Computed values

GeS2 (germanium disulfide) [Ibam, No. 72] was studied in r2SCAN+rVV10, where its mean onsite force constant of the germanium atoms equals 276 N/m and its mean onsite force constant of the sulfur atoms equals 154 N/m.
Within DFT (r2SCAN), CaB2S4 [Cccm, No. 66] is found to have a mean onsite force constant of the calcium atoms of 65 N/m, a mean onsite force constant of the boron atoms of 251 N/m and a mean onsite force constant of the sulfur atoms of 190 N/m.
Within r2SCAN+U, Cr2Ca2O7 [P-1, No. 2] is found to have a mean onsite force constant of the calcium atoms of 106 N/m, a mean onsite force constant of the chromium atoms of 675 N/m and a mean onsite force constant of the oxygen atoms of 222 N/m.
GaHo3O6 [Cmc21, No. 36] was studied in DFT (r2SCAN), where its mean onsite force constant of the holmium atoms equals 252 N/m, its mean onsite force constant of the gallium atoms equals 368 N/m and its mean onsite force constant of the oxygen atoms equals 198 N/m.
Within DFT (r2SCAN), SrMg3P4O14 [P21/c, No. 14] is found to have a mean onsite force constant of the strontium atoms of 94 N/m, a mean onsite force constant of the magnesium atoms of 152 N/m, a mean onsite force constant of the phosphorus atoms of 1051 N/m and a mean onsite force constant of the oxygen atoms of 371 N/m.
Within DFT (r2SCAN), Ba3Hf2O7 [I4/mmm] is found to have a mean onsite force constant of the barium atoms of 101 N/m, a mean onsite force constant of the hafnium atoms of 364 N/m and a mean onsite force constant of the oxygen atoms of 154 N/m.
Mg2GeS4 [Pnma] was studied in DFT (r2SCAN), where its mean onsite force constant of the magnesium atoms equals 79 N/m, its mean onsite force constant of the germanium atoms equals 275 N/m and its mean onsite force constant of the sulfur atoms equals 138 N/m.
AlLiP2S6 [C2/c, No. 15] was studied in r2SCAN+rVV10, where its mean onsite force constant of the lithium atoms equals 28 N/m, its mean onsite force constant of the aluminum atoms equals 133 N/m, its mean onsite force constant of the phosphorus atoms equals 394 N/m and its mean onsite force constant of the sulfur atoms equals 162 N/m.
LaPS4 [I41/acd, No. 142] was studied in r2SCAN+rVV10, where its mean onsite force constant of the lanthanum atoms equals 116 N/m, its mean onsite force constant of the phosphorus atoms equals 387 N/m and its mean onsite force constant of the sulfur atoms equals 150 N/m.
Within r2SCAN+rVV10, GaZnAgTe3 [Cm, No. 8] is found to have a mean onsite force constant of the silver atoms of 57 N/m, a mean onsite force constant of the zinc atoms of 86 N/m, a mean onsite force constant of the gallium atoms of 123 N/m and a mean onsite force constant of the tellurium atoms of 121 N/m.
Within DFT (r2SCAN), Ca3Ir(CN)3 [P63/m] is found to have a mean onsite force constant of the calcium atoms of 92 N/m, a mean onsite force constant of the iridium atoms of 468 N/m, a mean onsite force constant of the carbon atoms of 572 N/m and a mean onsite force constant of the nitrogen atoms of 443 N/m.
Within DFT (r2SCAN), Cr2AgYO8 [I-4m2, No. 119] is found to have a mean onsite force constant of the silver atoms of 66 N/m, a mean onsite force constant of the yttrium atoms of 172 N/m, a mean onsite force constant of the chromium atoms of 954 N/m and a mean onsite force constant of the oxygen atoms of 252 N/m.